DFT results

r2SCAN+rVV10 predicts that monoclinic Ag2SiS3 [No. 14] has a unit cell volume (Z = 4) of 501.8 Å³.

DFT (r2SCAN) gives ScOs2SiC [Cmcm] a unit cell volume (20 atoms) of 289.0 Å³ and a volume per atom of 14.45 Å³.

DFT (PBEsol) gives tetragonal Au2ZnSiTe4 [No. 82] a unit cell volume of 457.2 Å³ and a number of formula units Z of 2.

SevenNet-l3i5 (machine-learned potential) gives tetragonal LaNiIn3 [No. 119] a unit cell volume of 241.8 Å³, a number of formula units Z of 2 and a volume per atom of 24.18 Å³.

DFT (PBEsol) gives AlSiP [R3m] a unit cell volume (hexagonal axes) of 366.8 Å³, a number of formula units Z of 6 and a volume per atom of 20.38 Å³.

DFT (PBEsol) predicts that spinel AgIn5S8 has a unit cell volume (Z = 4) of 1264 Å³.

DFT (r2SCAN) predicts that hexagonal TiCoGa [No. 189] has a unit cell volume of 121.0 Å³, a number of atoms in the cell of 9 and a volume per atom of 13.44 Å³.

DFT (PBEsol) gives Ca2ZnSO6 [R-3] a unit cell volume (hexagonal axes) of 301.9 Å³ and a number of atoms in the cell of 30.

WC gives BaPbN2C2S2Cl2 [Pm] a unit cell volume (Z = 1) of 213.5 Å³ and a volume per atom of 21.35 Å³.

SOGGA predicts that tetragonal AgHg2InSe4 [No. 121] has a unit cell volume (Z = 2) of 444.8 Å³.

DFT (PBEsol) predicts that tetragonal MgTaOs2 [No. 123] has a unit cell volume (4 atoms) of 61.13 Å³.

DFT (PBEsol) gives monoclinic Hf5TiRh8In2 [No. 10] a unit cell volume of 264.8 Å³ and a number of atoms in the cell of 16.

PET-OMat-S (machine-learned potential) gives tetragonal Mg3BN3 [No. 123] a unit cell volume of 76.37 Å³ and a number of formula units Z of 1.

DFT (PBEsol) gives rhombohedral Sr2RhAl [No. 160] a unit cell volume (hexagonal axes) of 385.7 Å³ and a number of atoms in the cell of 12.

DFT (r2SCAN) predicts that MgHgSiS4 [I-4] has a unit cell volume (14 atoms) of 319.5 Å³ and a volume per atom of 22.82 Å³.

r2SCAN+U predicts that CaCu3Ni4O12 [Im-3] has a unit cell volume of 367.6 Å³ and a number of formula units Z of 2.